HSE06 hybrid DFT predicts that lithium yttrium uranium telluride (Li4Y3UTe8) (space group R-3m) has a calculated electronic band gap of 1.10 eV.
DD-r²SCANH with spin-orbit coupling gives barium titanium oxide (BaTi4O9) (space group Pmmn) a calculated electronic band gap of 4.96 eV. In experiments on it, the band gap is 3.7 eV.
OFR2 predicts that TaAgCo2 intermetallic (space group P4/mmm) has a calculated electronic band gap of 0.00 eV.
HSE06 hybrid DFT predicts that Ba2AsO3N (space group Pnma) has a calculated electronic band gap of 4.55 eV.
HSE06 hybrid DFT predicts that Au3PO4 (space group P-43m) has a calculated electronic band gap of 0.00 eV.
HSE06 hybrid DFT predicts that PdPt3 intermetallic (space group I4/mmm) has a calculated electronic band gap of 0.00 eV.
HSE06 hybrid DFT gives NaBaAgSnS4 (space group I-4) a calculated electronic band gap of 2.26 eV.
HSE06 hybrid DFT predicts that Ge3C (space group R3m) (-2.25% [11-20] uniaxial strain) has a calculated electronic band gap of 0.00 eV.
HISS gives Mg2La2Pd intermetallic (space group I4/mmm) (lattice fixed to that of Mg2Sc2Pd) a calculated electronic band gap of 0.00 eV.
PBEsol+DMFT predicts that the (11-20) surface plane of strontium platinum palladium oxide (SrPtPdO6) (space group P312) (film thickness 10.4 Å) has a calculated electronic band gap of 0.00 eV.
HSE06 hybrid DFT predicts that Sn7Ge6Pb3 (space group Pm) has a calculated electronic band gap of 0.00 eV.
r2SCAN meta-GGA predicts that Rb2Zn3GeP4 (space group C222) has a calculated electronic band gap of 0.31 eV.
revPBE0 gives indium aluminum arsenide (In3AlAs4) (space group Amm2) (lattice fixed to that of In3AlP4) a calculated electronic band gap of 2.24 eV.
HSE06 hybrid DFT gives YPSe2S2 (space group P-1) a calculated electronic band gap of 2.36 eV.
DFT (PBEsol) gives the (110) surface plane of Ag4TeSe5 (space group I4/m) (film thickness 6.2 Å) a calculated electronic band gap of 0.00 eV.
HSE06 hybrid DFT predicts that niobium rhodium silicide (NbRhSi) (space group Pnma) has a calculated electronic band gap of 0.00 eV.
r2SCAN meta-GGA predicts that h-W2N3 has a calculated electronic band gap of 0.00 eV.
r2SCAN meta-GGA gives MoAl3 intermetallic (space group C2/m) a calculated electronic band gap of 0.00 eV. Experiment gives MoAl3 (phase not stated) a band gap of 0 eV (metallic, no gap).
HSE06 hybrid DFT predicts that Ni5Pt2 intermetallic (space group C2/m) has a calculated electronic band gap of 0.00 eV.
EV93 predicts that CsBaCO3F (space group P-6m2) has a calculated electronic band gap of 4.57 eV.
MS2 gives CuIn5S4Se4 (space group P-42m) a calculated electronic band gap of 0.47 eV. When CuIn5S4Se4 (phase not stated) is measured, the band gap is 1.3 eV (film, spray pyrolysis).
r2SCAN meta-GGA gives rubidium potassium copper fluoride (RbKCu2F8) (space group I-4) a calculated electronic band gap of 1.81 eV.
HSE06 hybrid DFT gives UH2O4 (space group Cmce) a calculated electronic band gap of 3.93 eV.
HISS+SOC gives Lu3H3I2ClBr3 (space group Cm) a calculated electronic band gap of 4.68 eV.
HSE06 hybrid DFT predicts that nickel palladium sulfide (Ni8PdS8) (space group Fm-3m) has a calculated electronic band gap of 0.00 eV.
HSE06 hybrid DFT gives actinium bismuth scandium oxide (AcBi12Sc11O36) (space group P1) a calculated electronic band gap of 3.48 eV.
HSE06 hybrid DFT predicts that CaScZn4 (space group Pmmm) has a calculated electronic band gap of 0.00 eV.
HSE06 hybrid DFT gives rubidium nickel osmium oxide (Rb2NiOs3O12) (space group C2) a calculated electronic band gap of 0.65 eV.
HSE06 hybrid DFT gives CrB-type YSi (-1.5% [010] uniaxial strain) a calculated electronic band gap of 0.00 eV. When unstrained YSi (Cmcm) is measured, the band gap is 0 eV (metallic, no gap).
HSE06 hybrid DFT predicts that Sn2Se3S (space group Pmn21) has a calculated electronic band gap of 1.20 eV.
HSE06 hybrid DFT gives thallium silver fluoride (TlAgF5) (space group Immm) a calculated electronic band gap of 2.28 eV.
HSE06 hybrid DFT gives cesium rubidium iodide (Cs4RbI5) (space group Immm) a calculated electronic band gap of 4.95 eV.